Simulation summary

Compound & Space group & System & Functional & Result \\
\hline
Mn$_2$PdBi$_2$ & P2/m & - & r2SCAN+rVV10 & calculated density 9.36 g/cm3; energy relative to competing phases 53 meV/atom; energy of cohesion 3.48 eV per atom; DOS at the Fermi level 0.44 per eV per atom \\
C$_{14}$H$_8$S$_6$ & P2$_1$/c & - & r2SCAN+D3(BJ) & theoretical minimum direct band gap 1.378 eV \\
Tl2U3HfO12 & R-3m & - & r²SCAN & ⟨V$_{Bader}$⟩(Tl) 37.5 Å³; ⟨V$_{Bader}$⟩(U) 14.3 Å³; ⟨V$_{Bader}$⟩(Hf) 10.1 Å³; ⟨V$_{Bader}$⟩(O) 16.7 Å³ \\
Ca$_2$MgPt$_2$Ge$_3$ & Cm & - & r²SCAN & reflectivity at 450 nm 48 %; reflectivity at 550 nm 48 %; reflectivity at 633 nm 49 %; reflectivity at 650 nm 50 % \\
CsLiBaF4 & Cmcm & - & r²SCAN & hole effective mass along the c axis 1.3 m0; hole effective mass along a 2.0 m0; effective mass of holes in the b direction 16 m0 \\
ZnRh$_2$O$_4$ & Fd$\bar{3}$m & at 300 K & r²SCAN & wavenumber below which modes carry 50% of the heat in a polycrystal with 100 nm grains 117 cm^-1; wavenumber below which modes carry 90% of the heat in a polycrystal with 100 nm grains 255 cm^-1 \\
Nb$_3$CrC$_4$ & Pm$\bar{3}$m & - & AM05 & net spin moment 0.26 Bohr magnetons per atom \\
RhSbSe & P2$_1$3 & - & r2SCAN+rVV10 & ΔH$_f$ -0.65 eV per atom \\